DFT results

r2SCAN meta-GGA gives Au8Zn2Sb in R-3c a net magnetic moment per f.u. of 0.00 Bohr magnetons. revPBE predicts that VFe3N in P4/mmm, #123 (remark: doubtful) has a magnetic moment of 3.88 μB per formula unit.